Formula; Symmetry; Functional; Remark; Result
tetragonal Co4 Fe1 Zn3; P4/mmm; MACE-MPA-0 (machine-learned potential); -; "cell volume V 95.90 Å³; number of atoms in the cell 8"
Mn3O; P6322; PBEsol; not the ground state; "volume of the conventional unit cell 77.69 Å³; number of atoms in the cell 8"
W2MoSe4Te2; P3m1; r2SCAN+D3(BJ); -; "unit cell volume 204.5 Å³; number of atoms in the cell 9; volume per atom 22.73 Å³"
rhombohedral F6 Na1 Ru1; R-3; AM05; -; conventional cell volume (hexagonal axes, 24 atoms) 367.9 Å³